DFT results

## NaSr3Be3(BO3)3F4 [R3m]
r²SCAN results
average vibrational frequency of the sodium atoms: 191 1/cm
average vibrational frequency of the strontium atoms: 130 1/cm
average vibrational frequency of the beryllium atoms: 705 1/cm
average vibrational frequency of the boron atoms: 919 1/cm
average vibrational frequency of the oxygen atoms: 516 1/cm
average vibrational frequency of the fluorine atoms: 281 1/cm

## rhombohedral antimony triiodide [R-3]
r2SCAN+rVV10 results
average vibrational frequency of the antimony atoms: 97 1/cm
average vibrational frequency of the iodine atoms: 71 1/cm

## Ba2CaUO6 [P21/c]
r²SCAN results
average vibrational frequency of the barium atoms: 94 1/cm
average vibrational frequency of the calcium atoms: 244 1/cm
average vibrational frequency of the uranium atoms: 170 1/cm
average vibrational frequency of the oxygen atoms: 337 1/cm

## BaSrAgSb [F-43m]
r2SCAN+rVV10 results
average vibrational frequency of the barium atoms: 80 1/cm
average vibrational frequency of the strontium atoms: 89 1/cm
average vibrational frequency of the silver atoms: 52 1/cm
average vibrational frequency of the antimony atoms: 87 1/cm

## Cs2Pd3Te4 [Fmmm]
r2SCAN+rVV10 results
average vibrational frequency of the cesium atoms: 53 1/cm
average vibrational frequency of the palladium atoms: 129 1/cm
average vibrational frequency of the tellurium atoms: 110 1/cm

## NaLiNb2Se4 [P-3m1]
r²SCAN results
average vibrational frequency of the sodium atoms: 173 1/cm
average vibrational frequency of the lithium atoms: 260 1/cm
average vibrational frequency of the niobium atoms: 206 1/cm
average vibrational frequency of the selenium atoms: 175 1/cm

## Ba2Mn2O5 [Pbam]
r2SCAN+U results
average vibrational frequency of the barium atoms: 118 1/cm
average vibrational frequency of the manganese atoms: 274 1/cm
average vibrational frequency of the oxygen atoms: 366 1/cm

## CaF2-type PtGa2
r²SCAN results
average vibrational frequency of the platinum atoms: 96 1/cm
average vibrational frequency of the gallium atoms: 150 1/cm

## ordered SrTe0.8Se0.2 [I4/mmm]
r2SCAN+rVV10 results
average vibrational frequency of the strontium atoms: 108 1/cm
average vibrational frequency of the tellurium atoms: 93 1/cm
average vibrational frequency of the selenium atoms: 102 1/cm

## Mg2Rh [I4/mmm]
r²SCAN results
average vibrational frequency of the magnesium atoms: 249 1/cm
average vibrational frequency of the rhodium atoms: 132 1/cm

## CrReO4 [C2/m]
r2SCAN+U results
average vibrational frequency of the chromium atoms: 325 1/cm
average vibrational frequency of the rhenium atoms: 199 1/cm
average vibrational frequency of the oxygen atoms: 498 1/cm

## V3WSe8 [Cm]
r2SCAN+rVV10 results
⟨ωph⟩: 191 1/cm
Debye characteristic temperature from the first moment of the phonon spectrum: 367 K
width of the widest forbidden frequency range between phonon bands: 11 1/cm
zero-point vibrational energy: 35.5 meV per atom
isochoric specific heat capacity (298 K): 0.285 J/g·K

## Tb2Pd2Pb [P4/mbm]
r²SCAN results
average vibrational frequency of the terbium atoms: 90 1/cm
average vibrational frequency of the palladium atoms: 101 1/cm
average vibrational frequency of the lead atoms: 69 1/cm

## ScAs3O9 [Cc]
r²SCAN results
average vibrational frequency of the scandium atoms: 277 1/cm
average vibrational frequency of the arsenic atoms: 325 1/cm
average vibrational frequency of the oxygen atoms: 462 1/cm

## ZnGe(PO4)2 [C2/m]
r²SCAN results
average vibrational frequency of the zinc atoms: 149 1/cm
average vibrational frequency of the germanium atoms: 279 1/cm
average vibrational frequency of the phosphorus atoms: 654 1/cm
average vibrational frequency of the oxygen atoms: 544 1/cm

## MgInAlTe4 [I-4]
r2SCAN+rVV10 results
average vibrational frequency of the magnesium atoms: 223 1/cm
average vibrational frequency of the indium atoms: 116 1/cm
average vibrational frequency of the aluminum atoms: 281 1/cm
average vibrational frequency of the tellurium atoms: 99 1/cm